Simulation summary

With r2SCAN+rVV10, we obtain for CdC4O4·2H2O (P21/c) a CBM effective mass of 0.96 mₑ.